Calculated properties

SevenNet-0 (machine-learned potential) run on Ga2GeO5 in C2/c, monoclinic finished: unit cell volume (64 atoms) = 743.1 Å³
r2SCAN run on MgNi4Ag in F-43m, cubic finished: unit cell volume = 305.3 Å³, number of formula units Z = 4
MACE-MPA-0 (machine-learned potential) run on PbSi3Ge4 in P-4m2, tetragonal finished: unit cell volume = 191.0 Å³, number of formula units Z = 1, volume per atom = 23.87 Å³
r2SCAN run on LiZn2InS4 in I-42m, tetragonal finished: unit cell volume (16 atoms) = 335.7 Å³
HSE06 run on Mn2MoO6 in P-1 finished: unit cell volume (18 atoms) = 248.4 Å³
r²SCAN+rVV10 run on MgV8O20 in Pm, monoclinic finished: unit cell volume (Z = 1) = 353.8 Å³
PBEsol run on Pt3Pd in P6_3/mmc, hexagonal finished: unit cell volume (8 atoms) = 119.7 Å³
HSE12s run on Cu2NiAl3 in P4/mmm, tetragonal finished: unit cell volume = 76.06 Å³, number of atoms in the cell = 6